Reported measurements

| formula | cell volume, experimental |
|---|---|
| TlInS2 (α-NaFeO2 type, R-3m, hexagonal axes, 12 atoms per cell, 298 K) | 282.4 Å³, or 23.53 Å³ per atom |
| Re (hexagonal close-packed, P63/mmc, 2 atoms per cell) | 29.34 Å³, or 14.67 Å³ per atom |